Calculated properties

Sr6CaSn(BO3)6 (R-3)
functional: DFT (r2SCAN)
electron effective mass m*: 0.71 m0

CoNi4Ga5 (P4/mmm)
functional: DFT (r2SCAN)
magnetic moment on the cobalt atom: 0.86 μ_B

CaCo2Ga3 (Cmcm), Li_Ga center (9-fold site), substituted fraction x = 1/12
functional: DFT (PBEsol)
substitution energy E_sub: 0.97 eV

Li2Ba2ZrS5 (C2/m), +0.5% (001) biaxial strain
functional: DFT (PBEsol)
remark: without LO-TO splitting
top zone-centre optical mode: 454 1/cm

GaN with an amorphous P0.7Hf0.3O2.35 overlayer
functional: DFT (r2SCAN)
remark: a learned potential made the glass
mass density of the insulator: 3.306 g cm⁻³
relative permittivity of the insulating film at optical frequencies: 2.277

W2VTe4Se2 (P3m1)
functional: DFT (LDA)
maximum site-projected spin moment: 0.630 μ_B

ordered CaTe0.2S0.8 (I4/mmm)
functional: DFT (r2SCAN)
K_0: 54 GPa

Bi6O8S (R-3), positive charge carriers (holes)
functional: HSE06 with spin–orbit coupling
600 K Seebeck coefficient when doped to 1e+18 carriers per cubic centimeter: 757 μV/K
600 K Seebeck coefficient when doped to 1e+19 carriers per cubic centimeter: 559 μV/K
600 K Seebeck coefficient when doped to 1e+20 carriers per cubic centimeter: 362 μV/K
600 K Seebeck coefficient when doped to 1e+21 carriers per cubic centimeter: 169 μV/K

CaBi2O4(11-1) surface (C2/c), O termination above Bi, BiO, 2 O, O and Bi, from the bulk band edges
functional: DFT (r2SCAN)
E_vac − E_CBM: 2.57 eV

YRh3O6 (Cmmm)
functional: DFT (r2SCAN)
Fermi-level density of states: 0.27 per eV per atom

Dy6C3S2 (C2/m)
functional: DFT (r2SCAN)
density: 8.04 g cm⁻³
density of states at the Fermi level: 0.30 per eV per atom

GdHoCu2O2S2 (P4mm)
functional: DFT (r2SCAN)
shortest Ho–O distance: 2.21 Å
shortest Gd–O distance: 2.25 Å
shortest Cu–S distance: 2.38 Å

BaMnTeO6 (P312)
functional: r2SCAN+U
square root of the per-axis mean-square displacement (MSD) of Ba at 298 K: 0.092 Å
square root of the per-axis mean-square displacement (MSD) of Mn at 298 K: 0.068 Å
square root of the per-axis mean-square displacement (MSD) of Te at 298 K: 0.065 Å
square root of the per-axis mean-square displacement (MSD) of O at 298 K: 0.089 Å

Na2CaVO(PO4)2 (Pnma), at 600 K
functional: r2SCAN+U
median phonon MFP for thermal transport: 6.2 nm
median velocity of the phonons responsible for heat conduction: 3.6 km/s
median phonon scattering time for heat-carrying modes: 1.6 ps

beta-silicon nitride, Cd_Si center, in the growth environment that most promotes this defect
functional: r2SCAN with HSE06 band edges
defect formation enthalpy with the Fermi energy at midgap: 4.19 eV

KHg2AlTe4 (P3121)
functional: DFT (r2SCAN)
density: 5.59 g cm⁻³
energy relative to competing phases: 20 meV atom⁻¹
E_coh: 2.37 eV per atom

Mo5Cr3 (Cmmm)
functional: DFT (r2SCAN)
average interband contribution to Im(ε) in the 800–2500 nm range: 41

MgRuAs (Pnma)
functional: DFT (r2SCAN)
rigidity modulus: 53.8 GPa
elastic modulus: 143 GPa
Poisson's ratio (μ): 0.33
density: 6.89 g cm⁻³
incompressibility K: 136 GPa
A_U: 0.45

B2 YCd(111) surface (Pm-3m), half a layer of Cd termination above Y
functional: DFT (r2SCAN)
surface energy: 1.20 J m⁻²

AlWO4 (C2/m)
functional: phonons at Γ and the response to a field (r2SCAN+U)
AMSET input static dielectric constant ε_0: 20.2
effective polar optical phonon energy ħω_po: 82 meV

ScIr4Sn6 (I-42m)
functional: DFT (r2SCAN)
K_0: 140 GPa

Ti5W4Al (P4/mmm)
functional: DFT (r2SCAN)
N(E) within ~0.2 eV of E_F: 1.174 states/eV per atom
shear modulus (VRH average): 49.13 GPa
VRH-averaged elastic modulus E: 134.7 GPa
stiffness matrix element C11: 228.7 GPa
stiffness matrix element C12: 148.1 GPa
stiffness matrix element C13: 145.4 GPa

ZrNbSi (P4/nmm)
functional: DFT (r2SCAN)
rigidity modulus: 54.6 GPa
elastic modulus: 147 GPa
Poisson's ratio (μ): 0.35
density: 6.46 g cm⁻³
incompressibility K: 158 GPa
A_U: 23

ZnSe0.927O0.073 (F-43m), random alloy
functional: hybrid DFT (HSE06)
calculated band gap: 1.95 eV